DFT results

tetragonal MgLu$_2$Zn (space group P4/mmm, No. 123) was studied in DFT-PBEsol, where its orientationally averaged ρλ figure of merit equals 14.30 10⁻¹⁶ Ω m², its resistivity–mean free path product in the basal plane equals 17.64 10⁻¹⁶ Ω m², its ρλ along the c-axis equals 10.37 10⁻¹⁶ Ω m², its Poisson's ratio (Hill) equals 0.286, its longitudinal wave speed c$_L$ in a polycrystal equals 3.372 km s⁻¹ and its aggregate shear-wave velocity V$_S$ equals 1.847 km s⁻¹.

Within DFT-PBEsol, rhombohedral AlPtS$_2$ (space group R-3m, No. 166) is found to have an orientationally averaged ρλ figure of merit of 15.79 10⁻¹⁶ Ω m², a resistivity–mean free path product in the basal plane of 13.66 10⁻¹⁶ Ω m², a ρλ along the c-axis of 22.99 10⁻¹⁶ Ω m², a Poisson's ratio (Hill) of 0.353, a longitudinal wave speed c$_L$ in a polycrystal of 4.641 km s⁻¹ and an aggregate shear-wave velocity V$_S$ of 2.211 km s⁻¹.

Within DFT-PBEsol, rhombohedral SrY$_2$P (space group R-3m, No. 166) is found to have an orientationally averaged ρλ figure of merit of 22.14 10⁻¹⁶ Ω m², a resistivity–mean free path product in the basal plane of 17.75 10⁻¹⁶ Ω m², a ρλ along the c-axis of 43.86 10⁻¹⁶ Ω m², a Poisson's ratio (Hill) of 0.296, a longitudinal wave speed c$_L$ in a polycrystal of 3.719 km s⁻¹ and an aggregate shear-wave velocity V$_S$ of 2.001 km s⁻¹.